First-principles data

According to r²SCAN+U, Cd2 Cr1 F8 Na1 in Cmmm, orthorhombic has a 4d-projected electron count per Cd site in the occupied bands of 9.9, a DOS-weighted average of E − E_VBM over occupied Cd 4d states of -6.01 eV, a 3d-projected electron count per Cr site in the occupied bands of 3.8, a DOS-weighted average of E − E_VBM over occupied Cr 3d states of -1.86 eV, a 2p-projected electron count per F site in the occupied bands of 5.7 and a DOS-weighted average of E − E_VBM over occupied F 2p states of -3.18 eV.

At the r2SCAN meta-GGA level, In1 Pd5 Se1 in P4/mmm, tetragonal shows a 4d-projected electron count per Pd site in the occupied bands of 9.3, a mean energy of the filled palladium 4d states measured from the Fermi level of -3.03 eV, a 5s-projected electron count per In site in the occupied bands of 1.1, a mean energy of the filled indium 5s states measured from the Fermi level of -6.40 eV, a 5p-projected electron count per In site in the occupied bands of 1.9 and a mean energy of the filled indium 5p states measured from the Fermi level of -3.98 eV.

According to r²SCAN+rVV10, Ag2 Rb2 Te4 V1 in C222, orthorhombic has a 5s-projected electron count per Te site in the occupied bands of 1.8, a mean energy of the filled tellurium 5s states measured from the Fermi level of -11.13 eV, a 5p-projected electron count per Te site in the occupied bands of 4.8 and a mean energy of the filled tellurium 5p states measured from the Fermi level of -2.54 eV.

According to r2SCAN meta-GGA, diiron silicide (Fe2Si) in Pnma, orthorhombic has a 3d-projected electron count per Fe site in the occupied bands of 6.9, a mean energy of the filled iron 3d states measured from the Fermi level of -2.92 eV, a 3p-projected electron count per Si site in the occupied bands of 3.2 and a mean energy of the filled silicon 3p states measured from the Fermi level of -4.92 eV.

According to r²SCAN+rVV10, CeScSb in I4/mmm has a 5s-projected electron count per Sb site in the occupied bands of 1.5, a mean energy of the filled antimony 5s states measured from the Fermi level of -9.79 eV, a 5p-projected electron count per Sb site in the occupied bands of 3.8 and a mean energy of the filled antimony 5p states measured from the Fermi level of -3.05 eV.

At the r2SCAN meta-GGA level, C15 LaMg2 in Fd-3m shows a 5d-projected electron count per La site in the occupied bands of 2.8, a mean energy of the filled lanthanum 5d states measured from the Fermi level of -1.13 eV, a 4f-projected electron count per La site in the occupied bands of 0.1 and a mean energy of the filled lanthanum 4f states measured from the Fermi level of -0.64 eV.

According to r2SCAN meta-GGA, Ga2 Lu1 Pd1 in Cmcm, orthorhombic has a 4s-projected electron count per Ga site in the occupied bands of 1.0, a mean energy of the filled gallium 4s states measured from the Fermi level of -6.87 eV, a 4p-projected electron count per Ga site in the occupied bands of 2.3 and a mean energy of the filled gallium 4p states measured from the Fermi level of -3.12 eV.

According to r²SCAN+U, Ba1 Cr1 La1 O6 Ti1 in Pmma, orthorhombic has a 5p-projected electron count per Ba site in the occupied bands of 5.9, a DOS-weighted average of E − E_VBM over occupied Ba 5p states of -11.21 eV, a 5d-projected electron count per La site in the occupied bands of 1.1, a DOS-weighted average of E − E_VBM over occupied La 5d states of -3.65 eV, a 4f-projected electron count per La site in the occupied bands of 0.2 and a DOS-weighted average of E − E_VBM over occupied La 4f states of -2.59 eV.

According to r2SCAN meta-GGA, F18 Sr2 Zn7 in P-1, triclinic has a 3d-projected electron count per Zn site in the occupied bands of 10, a DOS-weighted average of E − E_VBM over occupied Zn 3d states of -2.86 eV, a 2p-projected electron count per F site in the occupied bands of 5.8 and a DOS-weighted average of E − E_VBM over occupied F 2p states of -2.64 eV.

At the r2SCAN meta-GGA level, Ga10 Nd3 Ni1 in Pmmm, orthorhombic shows a 5d-projected electron count per Nd site in the occupied bands of 2.2, a mean energy of the filled neodymium 5d states measured from the Fermi level of -2.24 eV, a 3d-projected electron count per Ni site in the occupied bands of 8.9, a mean energy of the filled nickel 3d states measured from the Fermi level of -2.33 eV, a 4s-projected electron count per Ga site in the occupied bands of 1.0 and a mean energy of the filled gallium 4s states measured from the Fermi level of -7.09 eV.

At the r2SCAN meta-GGA level, Al1 Mn2 Ti1 in P4/mmm, tetragonal shows a 3d-projected electron count per Mn site in the occupied bands of 5.7, a mean energy of the filled manganese 3d states measured from the Fermi level of -2.67 eV, a 3d-projected electron count per Ti site in the occupied bands of 3.0, a mean energy of the filled titanium 3d states measured from the Fermi level of -1.60 eV, a 3p-projected electron count per Al site in the occupied bands of 2.6 and a mean energy of the filled aluminum 3p states measured from the Fermi level of -3.39 eV.

At the r²SCAN+rVV10 level, Bi1 In2 Se4 in I4/m, tetragonal shows a 5p-projected electron count per In site in the occupied bands of 1.6, a 4p-projected electron count per Se site in the occupied bands of 4.5 and a DOS-weighted average of E − E_VBM over occupied Se 4p states of -2.35 eV.

At the r2SCAN meta-GGA level, La3 N5 Se2 Ta2 in I4/mmm, tetragonal shows a 2p-projected electron count per N site in the occupied bands of 4.1, a DOS-weighted average of E − E_VBM over occupied N 2p states of -2.98 eV, a 4p-projected electron count per Se site in the occupied bands of 4.6 and a DOS-weighted average of E − E_VBM over occupied Se 4p states of -1.97 eV.

According to r2SCAN meta-GGA, Al2 Pd4 Sc1 Y1 in P-6m2, hexagonal has a 3p-projected electron count per Al site in the occupied bands of 2.2 and a mean energy of the filled aluminum 3p states measured from the Fermi level of -3.02 eV.

According to r2SCAN meta-GGA, Ba1 Mg2 Rh1 in Cmcm, orthorhombic has a 5p-projected electron count per Ba site in the occupied bands of 6.0, a mean energy of the filled barium 5p states measured from the Fermi level of -13.83 eV, a 4d-projected electron count per Rh site in the occupied bands of 9.1 and a mean energy of the filled rhodium 4d states measured from the Fermi level of -1.82 eV.

At the r2SCAN meta-GGA level, As4 Hf3 Ni2 Pd2 in Pm, monoclinic shows a 5d-projected electron count per Hf site in the occupied bands of 3.1, a mean energy of the filled hafnium 5d states measured from the Fermi level of -3.38 eV, a 3d-projected electron count per Ni site in the occupied bands of 8.9, a mean energy of the filled nickel 3d states measured from the Fermi level of -2.41 eV, a 4d-projected electron count per Pd site in the occupied bands of 9.2 and a mean energy of the filled palladium 4d states measured from the Fermi level of -3.79 eV.

At the r²SCAN+U level, orthorhombic dysprosium manganite shows a 5d-projected electron count per Dy site in the occupied bands of 1.2, a DOS-weighted average of E − E_VBM over occupied Dy 5d states of -4.40 eV, a 3d-projected electron count per Mn site in the occupied bands of 4.9, a DOS-weighted average of E − E_VBM over occupied Mn 3d states of -4.25 eV, a 2p-projected electron count per O site in the occupied bands of 5.0 and a DOS-weighted average of E − E_VBM over occupied O 2p states of -3.85 eV.

According to r2SCAN meta-GGA, C3 Fe3 Ti2 V4 in C2/c, monoclinic has a 2p-projected electron count per C site in the occupied bands of 3.3 and a mean energy of the filled carbon 2p states measured from the Fermi level of -4.31 eV.

At the r2SCAN meta-GGA level, NaLaRhH5 in P4/nmm shows a 5d-projected electron count per La site in the occupied bands of 1.9, a DOS-weighted average of E − E_VBM over occupied La 5d states of -2.89 eV, a 4f-projected electron count per La site in the occupied bands of 0.2, a DOS-weighted average of E − E_VBM over occupied La 4f states of -2.55 eV, a 4d-projected electron count per Rh site in the occupied bands of 8.2 and a DOS-weighted average of E − E_VBM over occupied Rh 4d states of -3.56 eV.

According to r2SCAN meta-GGA, Ag1 Ca3 In3 Si2 in P-62m, hexagonal has a 4d-projected electron count per Ag site in the occupied bands of 9.7, a mean energy of the filled silver 4d states measured from the Fermi level of -5.40 eV, a 5s-projected electron count per In site in the occupied bands of 1.3, a mean energy of the filled indium 5s states measured from the Fermi level of -5.89 eV, a 5p-projected electron count per In site in the occupied bands of 2.5 and a mean energy of the filled indium 5p states measured from the Fermi level of -3.02 eV.

According to r2SCAN meta-GGA, Ba1 Ga4 O7 in Pmn21, orthorhombic has a 5p-projected electron count per Ba site in the occupied bands of 5.9, a DOS-weighted average of E − E_VBM over occupied Ba 5p states of -10.40 eV, a 4s-projected electron count per Ga site in the occupied bands of 0.5, a DOS-weighted average of E − E_VBM over occupied Ga 4s states of -5.16 eV, a 4p-projected electron count per Ga site in the occupied bands of 0.8 and a DOS-weighted average of E − E_VBM over occupied Ga 4p states of -3.05 eV.

At the r²SCAN+rVV10 level, Ag1 Cl4 Rh1 in C2/m, monoclinic shows a 4d-projected electron count per Ag site in the occupied bands of 9.9, a DOS-weighted average of E − E_VBM over occupied Ag 4d states of -2.17 eV, a 4d-projected electron count per Rh site in the occupied bands of 7.6, a DOS-weighted average of E − E_VBM over occupied Rh 4d states of -3.08 eV, a 3p-projected electron count per Cl site in the occupied bands of 5.3 and a DOS-weighted average of E − E_VBM over occupied Cl 3p states of -3.80 eV.

At the r2SCAN meta-GGA level, titanium (Ti) in Ibam, orthorhombic shows a 3d-projected electron count per Ti site in the occupied bands of 3.0 and a mean energy of the filled titanium 3d states measured from the Fermi level of -1.30 eV.

At the r2SCAN meta-GGA level, Ba1 In2 Mg1 Rh1 in P4/mmm, tetragonal shows a 5p-projected electron count per In site in the occupied bands of 2.4 and a mean energy of the filled indium 5p states measured from the Fermi level of -2.22 eV.